Compound, Space group, Theory, Bulk elastic modulus [GPa]
LaMg2InGa, I4mm, r²SCAN, 55